First-principles data

Q: What does r2SCAN give for LaCuHfS$_{4}$ (space group Imma, No. 74)?
A: The volume of the conventional unit cell (Z = 4) is 659.1 Å³.

Task: estimate the r2SCAN result for Ca$_{3}$Zn$_{2}$ (space group P4/mbm, No. 127).
Answer: volume of the conventional unit cell (10 atoms) 286.1 Å³

Task: estimate the HSE06+D3(BJ) result for SnMoS$_{4}$ (space group Amm2, No. 38).
Answer: volume of the conventional unit cell 236.8 Å³, number of atoms in the cell 12 and volume per atom 19.73 Å³

Q: What does mBEEF give for Sr$_{2}$Ag$_{2}$SiGe (space group P4mm, No. 99)?
A: The volume of the conventional unit cell (6 atoms) is 148.8 Å³.

Q: What does MACE-MPA-0 (machine-learned potential) give for Nb$_{2}$ZrGeO$_{8}$ (space group I$\bar{4}$2m, No. 121)?
A: The volume of the conventional unit cell (Z = 2) is 262.8 Å³.

Q: What does HSE06 give for Zr$_{2}$N$_{2}$O (space group I4/mmm, No. 139)?
A: The volume of the conventional unit cell is 176.1 Å³, the number of atoms in the cell is 10 and the volume per atom is 17.61 Å³.

Task: estimate the r2SCAN result for Pa$_{2}$CuSi$_{3}$ (space group P$\bar{6}$m2, No. 187).
Answer: volume of the conventional unit cell (Z = 1) 110.2 Å³

Task: estimate the r2SCAN+rVV10 result for K$_{5}$AgI$_{4}$ (space group I4/mmm, No. 139).
Answer: volume of the conventional unit cell 851.0 Å³ and number of formula units Z 2

Task: estimate the r2SCAN result for Sr$_{2}$LaCu$_{3}$O$_{6}$ (space group Cmcm, No. 63).
Answer: volume of the conventional unit cell (48 atoms) 692.6 Å³

Q: What does r2SCAN+rVV10 give for La8SiTe4S3 (space group R-3m)?
A: The volume of the conventional unit cell (hexagonal axes) is 1442 Å³ and the number of atoms in the cell is 48.

Task: estimate the r2SCAN+rVV10 result for Na$_{3}$BiSe$_{3}$ (space group R3c, No. 161).
Answer: volume of the conventional unit cell (hexagonal axes) 1040 Å³, number of formula units Z 6 and volume per atom 24.77 Å³

Task: estimate the HSE06 result for Mg$_{3}$Sc$_{3}$Pt$_{2}$ (space group P$\bar{6}$2m, No. 189).
Answer: volume of the conventional unit cell (8 atoms) 163.9 Å³

Task: estimate the PBEsol result for Co$_{3}$Pd (space group P4/mmm, No. 123).
Answer: volume of the conventional unit cell 46.16 Å³ and number of formula units Z 1

Q: What does LDA give for CsHfBr$_{3}$ (space group P6$_{3}$/mmc, No. 194)?
A: The volume of the conventional unit cell is 290.2 Å³, the number of formula units Z is 2 and the volume per atom is 29.02 Å³.

Q: What does r2SCAN give for HfZrCu2Ga2 (space group Pmc21)?
A: The volume of the conventional unit cell is 193.4 Å³ and the number of formula units Z is 2.

Q: What does Stillinger-Weber (force field) give for Cd$_{3}$ZnHgSe$_{4}$Te (space group Cm, No. 8)?
A: The volume of the conventional unit cell (20 atoms) is 558.5 Å³.

Task: estimate the HSE06 result for Ag$_{2}$Se (space group Pn$\bar{3}$m, No. 224).
Answer: volume of the conventional unit cell (Z = 2) 185.1 Å³

Task: estimate the HSE06 result for KMn$_{2}$Cl$_{7}$ (space group Cmmm, No. 65) (remark: not the ground state).
Answer: volume of the conventional unit cell 582.8 Å³ and number of formula units Z 2

Task: estimate the r2SCAN result for U$_{2}$MoOsC$_{4}$ (space group Pmn2$_{1}$, No. 31).
Answer: volume of the conventional unit cell (16 atoms) 200.0 Å³

Q: What does r2SCAN give for MgHg$_{2}$Zn$_{3}$S$_{6}$ (space group Cm, No. 8)?
A: The volume of the conventional unit cell is 528.9 Å³, the number of atoms in the cell is 24 and the volume per atom is 22.04 Å³.

Task: estimate the PBEsol result for Al2PAs (space group P3m1).
Answer: volume of the conventional unit cell 86.60 Å³, number of formula units Z 1 and volume per atom 21.65 Å³

Task: estimate the PBEsol result for Li$_{2}$MnF$_{6}$ (space group P$\bar{4}$2$_{1}$m, No. 113).
Answer: volume of the conventional unit cell (Z = 2) 202.3 Å³

Task: estimate the PET-MAD-S 1.6 (machine-learned potential) result for Ga$_{5}$N$_{3}$Se$_{3}$ (space group Pmm2, No. 25).
Answer: volume of the conventional unit cell 179.0 Å³ and number of atoms in the cell 11

Q: What does PBEsol give for B2 NiAl?
A: The volume of the conventional unit cell is 23.56 Å³ and the number of formula units Z is 1.

Task: estimate the PET-OMat-S (machine-learned potential) result for beta-quartz GeO$_{2}$.
Answer: volume of the conventional unit cell (Z = 3) 151.1 Å³ and volume per atom 16.79 Å³

Task: estimate the PBEsol result for In$_{2}$AlAs$_{2}$Sb (space group Imm2, No. 44).
Answer: volume of the conventional unit cell (Z = 2) 340.4 Å³

Q: What does r2SCAN give for Au$_{2}$PdSn (space group Fm$\bar{3}$m, No. 225)?
A: The volume of the conventional unit cell is 287.9 Å³ and the number of formula units Z is 4.

Task: estimate the PBE result for La3ScGe3 (space group P-6m2).
Answer: volume of the conventional unit cell (7 atoms) 204.7 Å³

Q: What does PBE give for NaO (space group P4$_{2}$/mmc, No. 131)?
A: The volume of the conventional unit cell is 66.31 Å³ and the number of atoms in the cell is 4.

Q: What does r2SCAN give for RbAlSi (space group P-6m2)?
A: The volume of the conventional unit cell (Z = 1) is 91.12 Å³.

Task: estimate the PET-OMAD-S (machine-learned potential) result for KRbAu2 (space group P4/mmm).
Answer: volume of the conventional unit cell 124.3 Å³ and number of atoms in the cell 4

Task: estimate the MACE-MPA-0 (machine-learned potential) result for TiS (space group R$\bar{3}$m, No. 166) (remark: doubtful: it relaxed to a cell whose proportions differ from the given one's by over 8%).
Answer: volume of the conventional unit cell (hexagonal axes) 267.0 Å³ and number of atoms in the cell 18